First-principles data

r2SCAN meta-GGA predicts that triclinic MoSn₂La₁₂SrO₂₄ in P1̄ (remark: the magnetic order is undecided) has a magnetic moment per formula unit of 4.0 μB.
r2SCAN meta-GGA predicts that LiNi3Fe2O8 in Cm has a total magnetic moment of 0.00 μB per formula unit.
r2SCAN meta-GGA gives hexagonal Li₁₀B₈C in P6̄m2 a total magnetic moment of 0.00 μB per formula unit.
DFT (PBE) predicts that cubic Pd₃Hf in Pm3̄m has a total spin moment per formula unit of 0.00 μB.
r2SCAN+rVV10 gives cubic V₂Tl₂O₇ in Fd3̄m (remark: the magnetic order is undecided) a total spin moment of 0.27 μB/formula unit.
r2SCAN meta-GGA gives cubic potassium hexafluoroantimonate in Fm3̄m a net moment of 0.00 μB/formula unit.
r2SCAN meta-GGA gives TiFeSb in P42/mmc (remark: the magnetic order is undecided) a total spin moment of 0.92 μB per formula unit.
r2SCAN meta-GGA predicts that monoclinic RuBaO₄ in P2₁/c has a net magnetisation of 0.00 μB per formula unit.
DFT (PBE) predicts that rhombohedral CrKSe₂ in R3̄m has a total magnetic moment per formula unit of 3.0 μB.
DFT (PBE) predicts that tetragonal TaScSr₂O₆ in I4/m has a net magnetic moment of 0.00 μB/formula unit.
DFT-LDA gives orthorhombic Pt₄CoPd in Pmmm (remark: another spin order may be lower) a total spin moment per formula unit of 2.92 μB.
DFT (PBE) gives hexagonal K₈Te₇ in P6̄m2 a magnetic moment of 0.00 μB per formula unit.
r2SCAN meta-GGA predicts that triple perovskite Os₂Ba₃LiO₉ has a magnetic moment of 3.0 μB per formula unit.
r2SCAN meta-GGA predicts that orthorhombic Pb₂Ni₂CaO₇ in Cmc2₁ has a magnetic moment per formula unit of 0.00 μB.
r2SCAN+rVV10 predicts that Sb2TeSeS in R3m has a magnetic moment of 0.00 μB per formula unit.
r2SCAN meta-GGA predicts that monoclinic Fe₂K₆O₅ in Cm has a net magnetisation of 0.00 μB per formula unit.
DFT (PBE) predicts that rock-salt MnO in Fm-3m (remark: not the ground state) has a total spin moment per formula unit of 4.90 μB.
r2SCAN meta-GGA predicts that cubic NbZrBaRbO₆ in F4̄3m has a net moment per formula unit of 0.00 μB.
r2SCAN meta-GGA predicts that Nd4Mg7Ge6 in C2/m (remark: 4f moments left out) has a net moment per formula unit of 0.00 μB.
r2SCAN meta-GGA gives KAg3Zn2Cl8 in P-43m a magnetic moment of 0.00 μB/formula unit.
vdW-DF3-opt2 gives braunite (Mn₇SiO₁₂) (remark: in its own antiferromagnetic order) a magnetic moment of 0.00 μB/formula unit.
r2SCAN+rVV10 predicts that trigonal Ta₄C₂PCl in P3̄m1 has a net moment of 0.00 μB/formula unit.
r2SCAN meta-GGA predicts that trigonal Sn₂GeTe₃ in P3₁ has a total magnetic moment of 0.00 μB per formula unit.
r2SCAN meta-GGA gives tetragonal HgPd₅Se in P4/mmm a magnetic moment of 0.00 μB/formula unit.